First-principles data

Calculations on Zr on La's site in LaSeF (P63/mmc) (in the growth that favours it most) with r2SCAN with HSE06 band edges (remark: further charges may be stable) yield a formation energy with Fermi level in mid gap of 0.90 eV.
Calculations on Zn on Ga's site in MgGa4O7 (C2/c) (site 8f at 0.12 0.44 0.71, in the growth that favours it most) with r2SCAN with HSE06 band edges yield a formation energy with Fermi level in mid gap of 1.30 eV.
With r2SCAN with HSE06 band edges, we obtain for W on N's site in Sr3WN4 (Pmn21) (site 4b at 0.2 0.69 0.55, in the growth that favours it most) (remark: further charges may be stable) a formation energy with Fermi level in mid gap of 6.83 eV.
Calculations on a gallium-site vacancy (VGa) in C8H14ClGaN6S2 (P-1, no. 2) (in equilibrium with the competing phases the host would decompose into) with r2SCAN+rVV10 with HSE06 band edges yield a formation energy with Fermi level in mid gap of 3.25 eV.
With r2SCAN+rVV10 with HSE06 band edges, we obtain for carbon on the arsenic site (CAs) in As3Ga5Se3 (Pmm2, no. 25) (1c site (0.5, 0, 0.25), most favorable growth conditions for this defect) a formation energy with Fermi level in mid gap of 1.54 eV.
With r2SCAN with HSE06 band edges, we obtain for lithium on the zinc site (LiZn) in ordered Mg0.5Zn0.5O (Pmc21, no. 26) (at the defect's most favorable μ limit) (remark: further charges may be stable) a formation energy with Fermi level in mid gap of 0.89 eV.
Calculations on a hydrogen interstitial (H_{i}) in As2GeMg (I-42d, no. 122) (at the defect's most favorable μ limit) with r2SCAN with HSE06 band edges yield a formation energy with Fermi level in mid gap of 1.62 eV.
Calculations on Al on Mg's site in Mg2TeSe (I-42d) (in the growth that favours it most) with r2SCAN+rVV10 with HSE06 band edges (remark: further charges may be stable) yield a formation energy with Fermi level in mid gap of 0.03 eV.
With r2SCAN with HSE06 band edges, we obtain for magnesium on the yttrium site (MgY) in Ag5S6Sr2Y (C2/m, no. 12) (at the defect's most favorable μ limit) a formation energy with Fermi level in mid gap of 0.20 eV.
Calculations on a beryllium-site vacancy (VBe) in kesterite BeCu2Se4Sn (at the defect's most favorable μ limit) with r2SCAN with HSE06 band edges (remark: further charges may be stable) yield a formation energy with Fermi level in mid gap of 0.94 eV.
With r2SCAN with HSE06 band edges, we obtain for nitrogen on the oxygen site (NO) in zincospiroffite (O8Te3Zn2) (at (0.24, 0.52, 0.46), Wyckoff 8f, defect E_form minimized over allowed chemical potentials) a formation energy with Fermi level in mid gap of 2.71 eV.
Calculations on a hydrogen interstitial (H_{i}) in AuBaLaSe2Te (Cmcm, no. 63) (at the defect's most favorable μ limit) with r2SCAN+rVV10 with HSE06 band edges yield a formation energy with Fermi level in mid gap of 1.76 eV.
Calculations on F on O's site in BiTaO4 (Pnna) (site 8e at 0.14 0.7 0.01, in the growth that favours it most) with r2SCAN with HSE06 band edges (remark: further charges may be stable) yield a formation energy with Fermi level in mid gap of -0.62 eV.
With r2SCAN+rVV10 with HSE06 band edges, we obtain for F on Te's site in MgCdTe2 (P-4m2) (in the growth that favours it most) a formation energy with Fermi level in mid gap of 1.63 eV.
With r2SCAN with HSE06 band edges, we obtain for holmium on the yttrium site (HoY) in CuS7SiY3 (P63, no. 173) (at the defect's most favorable μ limit) a formation energy with Fermi level in mid gap of 0.07 eV.
Calculations on P on N's site in Cu(C4H4N2)(SCN) (P21) (site 2a at 0.23 0.88 0.29, in equilibrium with the phases into which the crystal would decompose) with r2SCAN+rVV10 with HSE06 band edges yield a formation energy with Fermi level in mid gap of 0.94 eV.
Calculations on europium on the holmium site (EuHo) in HoLi3Sb2 (P-3m1, no. 164) (at the defect's most favorable μ limit) with r2SCAN with HSE06 band edges (remark: further charges may be stable; Its formation energy is below zero at every Fermi level, so either the crystal takes up this defect in bulk, or a competing phase that would limit it isn't listed) yield a formation energy with Fermi level in mid gap of -0.25 eV.
Calculations on Se vacancy in YSbSe3 (P21/m) (site 2e at 0.42 0.25 0.34, in the growth that favours it most) with r2SCAN+rVV10 with HSE06 band edges (remark: further charges may be stable) yield a formation energy with Fermi level in mid gap of 1.93 eV.
Calculations on a lithium interstitial (Li_{i}) in Cs4H10Mg3 (Cmce, no. 64) (in equilibrium with the competing phases the host would decompose into) with r2SCAN with HSE06 band edges (remark: further charges may be stable) yield a formation energy with Fermi level in mid gap of 0.23 eV.
Calculations on Se on As's site in ScAsS3 (Pnma) (in the growth that favours it most) with r2SCAN+rVV10 with HSE06 band edges yield a formation energy with Fermi level in mid gap of 0.95 eV.
Calculations on fluorine on the selenium site (FSe) in ordered CuAlSe0.5S1.5 (C2, no. 5) (at the defect's most favorable μ limit) with r2SCAN with HSE06 band edges yield a formation energy with Fermi level in mid gap of 2.10 eV.
With r2SCAN with HSE06 band edges, we obtain for a hydrogen interstitial (H_{i}) in akimotoite (MgO3Si) (at the defect's most favorable μ limit) a formation energy with Fermi level in mid gap of 2.19 eV.
With r2SCAN with HSE06 band edges, we obtain for a magnesium-on-zinc antisite defect (MgZn) in ordered Mg0.25Zn0.75S (P-43m, no. 215) (at the defect's most favorable μ limit) a formation energy with Fermi level in mid gap of 0.07 eV.
Calculations on a boron-on-selenium antisite defect (BSe) in B6BrCs3H12Se4 (P63mc, no. 186) (6c site at fractional coordinates (0.23, 0.77, 0.6), chemical potentials from the compound's predicted decomposition products) with r2SCAN with HSE06 band edges yield a formation energy with Fermi level in mid gap of 2.40 eV.
With r2SCAN+rVV10 with HSE06 band edges, we obtain for magnesium on the antimony site (MgSb) in rhombohedral I3Sb (in equilibrium with the competing phases the host would decompose into) (remark: further charges may be stable) a formation energy with Fermi level in mid gap of 0.00 eV.
With r2SCAN with HSE06 band edges, we obtain for fluorine on the sulfur site (FS) in Al2CS (I-42d, no. 122) (at the defect's most favorable μ limit) a formation energy with Fermi level in mid gap of 0.96 eV.
Calculations on magnesium on the aluminum site (MgAl) in Al2Ge2O7 (C2/c, no. 15) (at the defect's most favorable μ limit) with r2SCAN with HSE06 band edges yield a formation energy with Fermi level in mid gap of 0.85 eV.
Calculations on a tellurium-on-mercury antisite defect (TeHg) in ordered Mg0.75Hg0.25Te (P-43m, no. 215) (at the defect's most favorable μ limit) with r2SCAN+rVV10 with HSE06 band edges (remark: further charges may be stable) yield a formation energy with Fermi level in mid gap of 1.64 eV.
Calculations on La on Ba's site in BaMg5Bi4 (P-3m1) (in the growth that favours it most) with r2SCAN+rVV10 with HSE06 band edges yield a formation energy with Fermi level in mid gap of -0.28 eV.
With r2SCAN+rVV10 with HSE06 band edges, we obtain for a selenium-site vacancy (VSe) in Se2Te (R-3m, no. 166) (at the defect's most favorable μ limit) (remark: further charges may be stable) a formation energy with Fermi level in mid gap of 0.52 eV.
Calculations on tantalum on the titanium site (TaTi) in Ba3S5Ti (I4/mcm, no. 140) (at the defect's most favorable μ limit) with r2SCAN+rVV10 with HSE06 band edges (remark: further charges may be stable) yield a formation energy with Fermi level in mid gap of -0.01 eV.
Calculations on carbon on the oxygen site (CO) in MgO7S2 (P-1, no. 2) (2i, frac. coords. 0.22 0.52 0.86, growth conditions minimizing the defect's E_form) with r2SCAN with HSE06 band edges yield a formation energy with Fermi level in mid gap of 4.34 eV.